First-principles data

Compound & Space group & System & Functional & Remark & Result \\
\hline
Tm₆Zn₂₃ & Fm3̄m & - & r²SCAN & - & S_vib(50 K) 128 J/(mol K); S_vib(100 K) 412 J/(mol K); S_vib(200 K) 835 J/(mol K); S_vib(298 K) 1108 J/(mol K); S_vib(600 K) 1604 J/(mol K); S_vib(1000 K) 1972 J/(mol K) \\
Ra₄RhCl₄ & C2/m & - & r2SCAN+rVV10 & - & energy above hull (E_hull) 63 meV/atom; atomization energy per atom 3.93 eV/atom; DOS at the Fermi level 0.29 per eV per atom; γ_band 6.12 mJ/(mol K²); crystal density 5.96 g cm⁻³; formation energy with SOC -1.949 eV/atom \\
RbYAuTe₃ & Cmcm & - & r2SCAN+rVV10 & - & energy above hull (E_hull) 65 meV/atom; atomization energy per atom 3.82 eV/atom; DOS at the Fermi level 0.47 per eV per atom; γ_band 6.60 mJ/(mol K²); crystal density 6.32 g cm⁻³; formation energy with SOC -1.071 eV/atom \\
BaSrRu₂O₆ & P6₃/mmc & - & PBEsol+DMFT & - & electronic specific heat coefficient 37.70 mJ/(mol K²) \\
ordered Ba₁.₅Sr₀.₅Si & Pmc2₁ & - & r²SCAN & - & C_V at 50 K 39.6 J/(mol K); C_V at 100 K 60.0 J/(mol K); C_V at 200 K 70.2 J/(mol K); C_V at 298 K 72.6 J/(mol K); C_V at 600 K 74.4 J/(mol K); C_V at 1000 K 74.7 J/(mol K) \\
SrMg₆Sn₂ & P4/mmm & - & r²SCAN & - & energy above hull (E_hull) 49 meV/atom; atomization energy per atom 2.33 eV/atom; DOS at the Fermi level 0.30 per eV per atom; γ_band 6.30 mJ/(mol K²); crystal density 3.37 g cm⁻³; formation energy with SOC -0.262 eV/atom \\
SrAl₄O₇ & C2/c & - & r²SCAN & - & S_vib(50 K) 10 J/(mol K); S_vib(100 K) 41 J/(mol K); S_vib(200 K) 116 J/(mol K); S_vib(298 K) 187 J/(mol K); S_vib(600 K) 352 J/(mol K); S_vib(1000 K) 493 J/(mol K) \\
AuAs & P42/mmc & - & r²SCAN & - & energy above hull (E_hull) 8 meV/atom; atomization energy per atom 3.18 eV/atom; DOS at the Fermi level 0.17 per eV per atom; γ_band 0.78 mJ/(mol K²); crystal density 9.31 g cm⁻³; formation energy with SOC -0.047 eV/atom \\
HfW₂TiO₈ & Immm & - & PBEsol+DMFT & - & electronic specific heat coefficient 7.54 mJ/(mol K²) \\
ordered Hf₀.₅Zr₀.₅Bi₂ & I422 & - & r2SCAN+rVV10 & - & energy above hull (E_hull) 3 meV/atom; atomization energy per atom 4.11 eV/atom; DOS at the Fermi level 0.23 per eV per atom; γ_band 1.62 mJ/(mol K²); crystal density 11.73 g cm⁻³; formation energy with SOC -0.259 eV/atom \\
Zr₄FeRh & P4/mcc & - & r²SCAN & - & energy above hull (E_hull) 53 meV/atom; atomization energy per atom 5.77 eV/atom; DOS at the Fermi level 0.90 per eV per atom; γ_band 12.66 mJ/(mol K²); crystal density 7.44 g cm⁻³ \\
Ti₃Ni₁₂Ga & P6̄m2 & - & r²SCAN & - & energy above hull (E_hull) 10 meV/atom; atomization energy per atom 4.96 eV/atom; DOS at the Fermi level 0.52 per eV per atom; γ_band 19.7 mJ/(mol K²); crystal density 8.43 g cm⁻³ \\
Mg4Pt2InSi & P-6m2 & - & r²SCAN & - & energy above hull (E_hull) 49 meV/atom; atomization energy per atom 3.76 eV/atom; DOS at the Fermi level 0.16 per eV per atom; γ_band 2.96 mJ/(mol K²); crystal density 7.15 g cm⁻³; formation energy with SOC -0.588 eV/atom \\
HfTiSn & P6₃/mmc & - & r²SCAN & - & energy above hull (E_hull) 52 meV/atom; atomization energy per atom 5.15 eV/atom; DOS at the Fermi level 0.22 per eV per atom; γ_band 1.53 mJ/(mol K²); crystal density 9.73 g cm⁻³; formation energy with SOC -0.379 eV/atom \\
a-GeS₃ & - & - & r2SCAN+rVV10 & a learned potential made the glass & S_vib(300 K) 3.72 k_B per atom; zero point energy E_ZP 43.5 meV/atom \\
MgZrNi₂(010) surface & Amm2 & film 8.4 angstroms in thickness & PBEsol+DMFT & - & electronic specific heat coefficient 6.484 mJ/(mol K²) \\
V₂ZnN & R3̄m & - & PBEsol+DMFT & - & electronic specific heat coefficient 6.836 mJ/(mol K²) \\
Y₅Al₃C₄ & P4/mbm & - & r²SCAN & - & C_V at 50 K 40 J/(mol K); C_V at 100 K 118 J/(mol K); C_V at 200 K 209 J/(mol K); C_V at 298 K 248 J/(mol K); C_V at 600 K 284 J/(mol K); C_V at 1000 K 294 J/(mol K) \\
BaSr4In5 & P4/mmm & - & r²SCAN & - & energy above hull (E_hull) 28 meV/atom; atomization energy per atom 2.66 eV/atom; DOS at the Fermi level 0.24 per eV per atom; γ_band 5.6 mJ/(mol K²); crystal density 5.07 g cm⁻³ \\
C₈H₄CuN₂O₄ & Pnma & - & r2SCAN+rVV10 & - & C_V at 50 K 46 J/(mol K); C_V at 100 K 97 J/(mol K); C_V at 200 K 162 J/(mol K); C_V at 298 K 215 J/(mol K); C_V at 600 K 329 J/(mol K); C_V at 1000 K 395 J/(mol K) \\
Zr₆Sn₂P & P6̄2m & - & r²SCAN & - & energy above hull (E_hull) 0.0 meV/atom; atomization energy per atom 5.71 eV/atom; DOS at the Fermi level 0.32 per eV per atom; γ_band 6.66 mJ/(mol K²); crystal density 7.01 g cm⁻³; formation energy with SOC -0.815 eV/atom \\
Y₂PtAg & Fm3̄m & - & r²SCAN & - & lowest optical phonon frequency at Γ (imaginary shown as negative) 51.55 cm^-1; mean linear expansion coefficient α at 300 K 13.59 ×10⁻⁶ K⁻¹; Gruneisen gamma at 300 K 2.128; heat capacity at constant pressure (300 K) 101.84 J/(mol K); third-law entropy at 298.15 K 189.68 J/(mol K) \\
Ag₂NiNpO₆ & R3̄ & - & r2SCAN+U & - & energy above hull (E_hull) 130 meV/atom; DOS at the Fermi level 0.45 per eV per atom; γ_band 10.5 mJ/(mol K²); crystal density 8.30 g cm⁻³; N(E_F) including spin-orbit coupling 0.44 per eV per atom \\
Ta₃V₈Au & P3m1 & - & r²SCAN & - & energy above hull (E_hull) 82 meV/atom; atomization energy per atom 5.44 eV/atom; DOS at the Fermi level 0.90 per eV per atom; γ_band 25.3 mJ/(mol K²); crystal density 10.71 g cm⁻³; formation energy with SOC -0.064 eV/atom \\